Calculated properties

Task: estimate the r2SCAN+U+rVV10 result for HfFeCl6 (space group #163) (remark: the magnetic order is undecided).
Answer: total magnetization per formula unit 0.00 Bohr magnetons

Q: What does r²SCAN give for Ga5CoSc (space group #123)?
A: The total magnetization per formula unit is 0.00 Bohr magnetons.

Task: estimate the r2SCAN+rVV10 result for cubic Ag2O.
Answer: total magnetization per formula unit 0.00 Bohr magnetons

Q: What does GGA-PBE give for Ga6Ni7Ta6 (space group #115)?
A: The total magnetization per formula unit is 0.00 Bohr magnetons.

Q: What does r2SCAN+D4 give for defect chalcopyrite Al2HgS4?
A: The total magnetization per formula unit is 0.00 Bohr magnetons.

Q: What does r2SCAN+rVV10 give for AlGaK2Si2 (space group #115)?
A: The total magnetization per formula unit is 0.00 Bohr magnetons.

Q: What does GGA-PBE give for Al3Ti2C4 (space group #194)?
A: The total magnetization per formula unit is 0.00 Bohr magnetons.

Task: estimate the r²SCAN result for AlSbSiO6 (space group #102).
Answer: total magnetization per formula unit 0.00 Bohr magnetons

Task: estimate the r²SCAN result for Zr2InBa3O9 (space group #164).
Answer: total magnetization per formula unit 1.00 Bohr magnetons

Task: estimate the r2SCAN+rVV10 result for InAgS2 (space group #156).
Answer: total magnetization per formula unit 0.00 Bohr magnetons

Q: What does GGA-PBE give for Y4AsP2 (space group P2/m)?
A: The total magnetization per formula unit is 0.00 Bohr magnetons.

Q: What does WC give for FeNi (space group Pm-3m)?
A: The total magnetization per formula unit is 3.42 Bohr magnetons.

Q: What does HSE06 give for Ni3Pt2Co2 (space group #12)?
A: The total magnetization per formula unit is 7.51 Bohr magnetons.

Q: What does r2SCAN+U give for CrFe4Ba3O12 (space group #5)?
A: The total magnetization per formula unit is 0.00 Bohr magnetons.

Task: estimate the r2SCAN+U result for CuLa3O6 (space group #10).
Answer: total magnetization per formula unit 0.00 Bohr magnetons

Task: estimate the r²SCAN result for GaZnCuS3 (space group #4).
Answer: total magnetization per formula unit 0.00 Bohr magnetons